{"formula": "La2NiS", "sg": "Cmcm", "xc": "DFT (r2SCAN)", "hyperbolic window width [eV]": 0.00, "mean imaginary part of the interband dielectric function from 800 to 2500 nm": 26}
{"formula": "CaPtGa3", "sg": "I4mm", "xc": "DFT (r2SCAN)", "hyperbolic window width [eV]": 0.00, "mean imaginary part of the interband dielectric function from 800 to 2500 nm": 31}
{"formula": "Y4SiI5", "sg": "C2/m", "xc": "r2SCAN+rVV10", "hyperbolic window width [eV]": 0.85, "mean imaginary part of the interband dielectric function from 800 to 2500 nm": 2.6}
{"formula": "CaYRh2In4", "sg": "Amm2", "xc": "DFT (r2SCAN)", "hyperbolic window width [eV]": 0.00, "mean imaginary part of the interband dielectric function from 800 to 2500 nm": 32}
{"formula": "LaAg4ZnAl2", "sg": "R-3m", "xc": "DFT (r2SCAN)", "hyperbolic window width [eV]": 0.00, "mean imaginary part of the interband dielectric function from 800 to 2500 nm": 46}
{"formula": "Mg4NiAg2", "sg": "R-3m", "xc": "DFT (r2SCAN)", "hyperbolic window width [eV]": 0.00, "mean imaginary part of the interband dielectric function from 800 to 2500 nm": 40}
{"formula": "Ag4Zn5Sn", "sg": "Immm", "xc": "DFT (r2SCAN)", "hyperbolic window width [eV]": 0.00, "mean imaginary part of the interband dielectric function from 800 to 2500 nm": 42}
{"formula": "Ba8RhPt2In", "sg": "P2/m", "xc": "DFT (r2SCAN)", "hyperbolic window width [eV]": 0.00, "mean imaginary part of the interband dielectric function from 800 to 2500 nm": 21}
{"formula": "MgAg2Ga2", "sg": "I4/mmm", "xc": "DFT (r2SCAN)", "hyperbolic window width [eV]": 0.15, "mean imaginary part of the interband dielectric function from 800 to 2500 nm": 38}
{"formula": "BaCuAg", "sg": "I-4m2", "xc": "DFT (r2SCAN)", "hyperbolic window width [eV]": 0.00, "mean imaginary part of the interband dielectric function from 800 to 2500 nm": 27}
{"formula": "CaSc2MgZn4", "sg": "R-3m", "xc": "DFT (r2SCAN)", "hyperbolic window width [eV]": 0.00, "mean imaginary part of the interband dielectric function from 800 to 2500 nm": 26}
{"formula": "MgGaBi2", "sg": "P4/mmm", "xc": "r2SCAN+rVV10", "hyperbolic window width [eV]": 0.00, "mean imaginary part of the interband dielectric function from 800 to 2500 nm": 32}